breithauptite (NiSb) (P63/mmc) / PBE / volume of the unit cell 70.70 Å³ / number of formula units Z 2
1T-HfTe2 (P-3m1) / r2SCAN+D3(BJ) / volume of the unit cell (3 atoms) 92.45 Å³ / volume per atom 30.82 Å³
Hf4Zr3ScSi4Ge4 (Cm) / PBEsol / volume of the unit cell (Z = 2) 560.3 Å³
A15 Mo3Ga / HSE06 / volume of the unit cell 118.2 Å³ / number of atoms in the cell 8
Rh2Cu (I4/mmm) / LDA / volume of the unit cell 75.79 Å³ / number of atoms in the cell 6
eta-Hf3N2 / rVV10 / volume of the unit cell (hexagonal axes) 214.0 Å³ / number of formula units Z 3
Ta3Mn (Cmmm) / r²SCAN / volume of the unit cell 129.8 Å³ / number of atoms in the cell 8 / volume per atom 16.22 Å³
CoSn2TaS8 (P1) / r2SCAN+rVV10 / volume of the unit cell 253.6 Å³ / number of formula units Z 1